* Y3PtCd2 (space group P-3m1): MACE-MPA-0 (machine-learned potential) cell volume 146.6 Å³, number of formula units Z 1
* beta-Ga$_2$O$_3$ (space group C2/m): HSE06 unit-cell volume (Z = 4) 210.6 Å³
* OsGaIn (space group I4mm): r²SCAN cell volume (6 atoms) 98.41 Å³
* FePtSb (space group F-43m): r²SCAN conventional cell volume (12 atoms) 232.9 Å³, volume per atom 19.41 Å³
* Sr2FeTaO6 (space group P21/c): r²SCAN+U unit cell volume (20 atoms) 250.6 Å³, volume per atom 12.53 Å³
* Li4AlTaN4 (space group P2/m): HSE06 unit cell volume (10 atoms) 87.90 Å³, volume per atom 8.790 Å³
* MoWAl (space group Cmcm): vdW-DF2 conventional cell volume (12 atoms) 197.7 Å³
* tetragonal Tl$_2$HgGeTe$_4$ (space group I$\bar{4}$2m): HSE06 volume of the unit cell 526.8 Å³, number of atoms in the cell 16
* Ba3Pb2O7 (space group I4/mmm): AM05 unit-cell volume (24 atoms) 414.8 Å³, volume per atom 17.28 Å³
* SrBeP4O12 (space group C2): HSE06 cell volume 589.3 Å³, number of atoms in the cell 36
* rhombohedral Sn$_3$CuAu$_2$ (space group R$\bar{3}$c): WC volume of the unit cell (hexagonal axes) 773.6 Å³, number of atoms in the cell 36, volume per atom 21.49 Å³
* rhombohedral Sc$_2$STe$_2$ (space group R$\bar{3}$m): rev-vdW-DF2 unit cell volume (hexagonal axes, Z = 3) 378.7 Å³, volume per atom 25.25 Å³